First-principles data

[DFT-HSE06] monoclinic hafnium oxide, (S_O + W_Hf) complex (remark: some electrons of S_O–W_Hf(-3) may be the host's own; some electrons of W_Hf(-3) may be the host's own; a level of S_O–W_Hf may be missing): binding energy (positive if they attract) (S_O(0) + W_Hf(-3) → S_O–W_Hf(-3)) = 1.42 eV
[DFT-r2SCAN] Sc5O5N (C2/m): interband ε2 (0.5 eV) = 4.3, interband ε2 (0.75 eV) = 1.3, interband ε2 (1 eV) = 3.3, interband ε2 (1.25 eV) = 6.2, interband ε2 (1.5 eV) = 3.8, interband ε2 (2 eV) = 1.9
[r2SCAN+rVV10] Ga2CaBa2P4 (C2/m), T = 300 K: frequency below which heat is carried (50%) = 47 cm-1, frequency below which heat is carried (90%) = 136 cm-1
[DFT-r2SCAN] Sr2LaTaO6 (P21): shear modulus = 56 GPa, Young's modulus = 146 GPa
[r2SCAN+rVV10] AgPtSe4 (Imma): mean Bader basin volume (Ag) = 20.0 Å³, mean Bader basin volume (Pt) = 17.4 Å³, mean Bader basin volume (Se) = 26.6 Å³
[DFT-r2SCAN] NbTiSi (Fmmm): formation energy = -0.69 eV/atom
[r2SCAN+U] cubic rubidium hexafluoromanganate(IV): mean on site force constant (Rb) = 35 N/m, mean on site force constant (Mn) = 679 N/m, mean on site force constant (F) = 139 N/m
[DFT-r2SCAN] ordered PbTe0.5S0.5 (R-3m): volume = 30.5 Å³/atom
[TASK] ZnCN2 (zinc cyanamide) (R-3m) (remark: doubtful): hole mass (harmonic mean over directions) = 0.865 m_e
[DFT-r2SCAN] UCo2N2 (C2/c): formation energy = -0.76 eV/atom
[PET-OMat-S (machine-learned potential)] InLiCs2Cl6 (P-3m1): formation energy = -1.85 eV/atom
[DFT-PBEsol] L12 Pd3Fe, (110) biaxial strain, ε = +3%: lowest optical phonon at the zone centre (negative if imaginary) = 111.8 cm⁻¹
[r2SCAN+rVV10] Be2BiCsCl8 (R-3): mean electron effective mass = 4.10 m_e
[r2SCAN+U] Ti3Fe9O16 (P-1): hole mass (at 9° from [111]) = 8.6 m_e, hole mass (at 13° from [11−1]) = 40 m_e, hole mass (at 23° from a) = 47 m_e
[DFT-r2SCAN] W2MoMn3B4 (Amm2): elastic constant (C44) = 173 GPa, elastic constant (C55) = 221 GPa, elastic constant (C66) = 254 GPa
[r2SCAN+rVV10] AlSb(110) with a V3Sb(110) overlayer (remark: this method failed a lab check: work of separation): work of separation = 3.50 J/m²
[DFT-r2SCAN] GaTi6C4 (Cmcm): formation energy = -0.90 eV/atom
[DFT-r2SCAN] CuRb3O2F2(107) surface (Immm): surface energy = 0.30 J/m2
[rVV10] CrCl3 (C2/m): formation energy = -1.34 eV/atom; vs observed: formation enthalpy = -560 kJ/mol (monoclinic)
[r2SCAN with HSE06 band edges] Al7BN8 (Cm), Cr_Al, 4b lattice site, (x, y, z) = (0.34, 0.24, 0.17), growth limit where this defect forms most easily: formation energy with Fermi level at valence band top (charge -3) = 14.82 eV
[DFT-r2SCAN] In3IrLa3Ge2 (P-62m): interband ε2 (0.5 eV) = 11, interband ε2 (0.75 eV) = 7.5, interband ε2 (1 eV) = 16, interband ε2 (1.25 eV) = 22, interband ε2 (1.5 eV) = 32, interband ε2 (2 eV) = 22
[DFT-r2SCAN] Mn4SrSb12 (Im-3): elastic constant (C11) = 96.0 GPa, elastic constant (C12) = 17.1 GPa, elastic constant (C44) = 23.8 GPa
[DFT-r2SCAN] Fe5Sc2C4 (Fmmm): interband ε2 (0.5 eV) = 41, interband ε2 (0.75 eV) = 29, interband ε2 (1 eV) = 27, interband ε2 (1.25 eV) = 22, interband ε2 (1.5 eV) = 22, interband ε2 (2 eV) = 22
[r2SCAN+rVV10] 1L-MoSSe (Se side down) on a HfN(100) electrode: unrelaxed work of separation = 1.18 J/m², spacing = 2.93 Å, work function of the contact = 2.24 eV, change of vacuum level on adding the sheet = 2.52 eV
[DFT-r2SCAN] Au3CuBa3 (Imm2): shear modulus = 15.8 GPa, Young's modulus = 41.0 GPa, Poisson ratio = 0.30, density = 8.17 g/cm³, hydrostatic bulk modulus = 33.9 GPa, universal anisotropy index = 0.20
[DFT-r2SCAN] GaLuO3 (P63/mmc): highest polar longitudinal frequency = 701 cm-1
[r2SCAN with HSE06 band edges] NiAgSbS3 (P212121), Ni_Ag (remark: further charges may be stable): transition level above valence band (+1/0) = 0.87 eV, transition level below conduction band (+1/0) = 0.85 eV, transition level above valence band (0/-1) = 1.40 eV, transition level below conduction band (0/-1) = 0.33 eV
[r2SCAN+SOC] AgPt2Sc (I4/mmm), Cu_Ag, substituted fraction x = 1/8: density of states within about 0.4 eV of the Fermi level = 0.329 states/eV per atom
[r2SCAN with HSE06 band edges] Bi6SeO12 (R-3), Pb on Bi's site: emission width at 300 K (electron capture at charge 0) = 0.55 eV
[MS0] MoSiGe (P3212): formation energy = -0.20 eV/atom
[DFT-r2SCAN] InAuPt2 (P4/mmm): resistivity times mean free path along worst axis = 31.1 ×10⁻¹⁶ Ω m²
[r2SCAN+rVV10] Fm-3m Cs2TeBr6(100) on Cmc21 SrBi2Ta2O9(100): work of separation = 0.30 J/m², shortest distance across = 2.83 Å, interface dipole = -1.71 eV